Simulation summary

sodium ditungstate [#46]
functional: r²SCAN, of the electrons alone, at long wavelengths
birefringence: 0.162
refractive index: 2.063

NaLuO2 [#166]
functional: HSE06, of the electrons alone, at long wavelengths
birefringence: 0.183
refractive index: 1.800

GeSiAs2 [#8]
functional: r²SCAN, of the electrons alone, at long wavelengths
birefringence: 0.680
refractive index: 3.089

ScAl7P8 [P-4m2]
functional: r²SCANh, of the electrons alone, at long wavelengths
birefringence: 0.034
refractive index: 2.687

Al2Ti2SnGeSiO13 [#143]
functional: r²SCAN, of the electrons alone, at long wavelengths
birefringence: 0.175
refractive index: 1.913